DFT results

We ran PBEsol+DMFT on NiSn [P213] and found that its Sommerfeld constant is 1.712 mJ/(mol K²).
When cubic Pd (palladium) [#225] (-1.5% biaxial strain parallel to (111)) is calculated with PBEsol+DMFT, the Sommerfeld constant is 6.337 mJ/(mol K²). In the lab, unstrained Pd (Fm-3m) shows a Sommerfeld coefficient of 9 mJ/(mol K²) (crystalline).
We ran PBEsol+DMFT on tetragonal Al3NiCo2 [#123] and found that its Sommerfeld constant is 11.922 mJ/(mol K²).
When trigonal MoTaSe2Te2 [#156] (-1.6% biaxial strain parallel to (0001)) is calculated with PBEsol+DMFT, the Sommerfeld constant is 11.052 mJ/(mol K²).
When a nanosheet of trigonal NiTa2S4 [#164] (layer count 2) is calculated with PBEsol+DMFT, the Sommerfeld constant is 21.420 mJ/(mol K²).
When MgNi [P4/mmm] is calculated with PBEsol+DMFT, the Sommerfeld constant is 2.834 mJ/(mol K²).
We ran PBEsol+DMFT on trigonal V2CN [#156] (lattice parameters set to Ta2CN values) and found that its Sommerfeld constant is 32.576 mJ/(mol K²).
When the tetragonal CuAuNi2 (110) surface [#99] (5.7 Å thick film) is calculated with PBEsol+DMFT, the Sommerfeld constant is 58.12 mJ/(mol K²).
We ran PBEsol+DMFT on tetragonal CuNi2Ru3 [#99] (lattice parameters set to Co3Ni2Cu values) and found that its Sommerfeld constant is 18.768 mJ/(mol K²).
We ran PBEsol+DMFT on triclinic Co4Sb4Te3S [#1] and found that its Sommerfeld constant is 8.95 mJ/(mol K²).
We ran PBEsol+DMFT on trigonal PtSnV2S8 [#156] and found that its Sommerfeld constant is 53.84 mJ/(mol K²).
When orthorhombic Rh2Ta [#63] (lattice parameters set to TaPt2 values) is calculated with PBEsol+DMFT, the Sommerfeld constant is 7.395 mJ/(mol K²).
We ran PBEsol+DMFT on Ta2CrMo2Fe [C2/m] and found that its Sommerfeld constant is 32.370 mJ/(mol K²).
We ran PBEsol+DMFT on cubic MnCrHf2 [#225] (uniaxial strain ε = -3% along [111]) and found that its Sommerfeld constant is 43.20 mJ/(mol K²).
When monoclinic NiLa [#11] is calculated with PBEsol+DMFT, the Sommerfeld constant is 4.180 mJ/(mol K²). When NiLa (Cmcm) is measured, the Sommerfeld coefficient is 5 mJ/(mol K²).
We ran PBEsol+DMFT on orthorhombic W3V5 [#65] and found that its Sommerfeld constant is 26.480 mJ/(mol K²).
We ran PBEsol+DMFT on the quaternary Heusler SnCoFeTi (110) surface (6.3 Å thick film) and found that its Sommerfeld constant is 45.76 mJ/(mol K²).
When tetragonal CaNiN (calcium nickel nitride) [#123] is calculated with PBEsol+DMFT, the Sommerfeld constant is 5.199 mJ/(mol K²).
We ran PBEsol+DMFT on tetragonal FeYB [#129] and found that its Sommerfeld constant is 11.727 mJ/(mol K²).
We ran PBEsol+DMFT on rhombohedral Cr7Nb6 [#166] and found that its Sommerfeld constant is 38.47 mJ/(mol K²).
When alpha2-trititanium aluminide (Ti3Al) is calculated with PBEsol+DMFT, the Sommerfeld constant is 7.792 mJ/(mol K²).
When MoPt2-type Ni2V (-1.6% biaxial strain parallel to (010)) is calculated with PBEsol+DMFT, the Sommerfeld constant is 8.142 mJ/(mol K²).
We ran PBEsol+DMFT on tetragonal VAlGe [#129] and found that its Sommerfeld constant is 5.448 mJ/(mol K²).
When Pt2NiAl4 [R-3m] is calculated with PBEsol+DMFT, the Sommerfeld constant is 7.371 mJ/(mol K²).